Computed values

| crystal | space group | theory | remark | result |
|---|---|---|---|---|
| BaSc31Se32 | No. 123 | r2SCAN | - | net magnetic moment 0.00 μB per formula unit |
| TaVB | P42/mnm | r2SCAN | - | magnetic moment 0.00 μB/formula unit |
| WCo2B | No. 63 | r2SCAN | - | magnetic moment 0.00 μB/formula unit |
| Fe5Co3 | No. 229 | r2SCAN | - | total spin moment 19.03 μB per formula unit |
| CuSiB6 | Cmce | r2SCAN | - | net magnetic moment 0.00 μB/formula unit |
| FeCoNi | No. 107 | PBEsol | - | net moment 4.91 μB/formula unit |
| HfMoN2 | Pnma | HSE06 | - | total spin moment per formula unit 0.00 μB |
| AgSeS | P2/m | r2SCAN | - | magnetic moment 0.00 μB per formula unit |
| Os3As2P4 | No. 10 | r2SCAN | - | magnetic moment 0.00 μB/formula unit |
| LaN2 | C2/c | r2SCAN | - | magnetic moment per formula unit 0.00 μB |
| AuI2Br | P-1 | r2SCAN+rVV10 | - | total magnetic moment per formula unit 0.00 μB |
| praseodymium orthogallate (PrGaO3) | No. 167 | r2SCAN | 4f moments left out | total magnetic moment 0.00 μB per formula unit |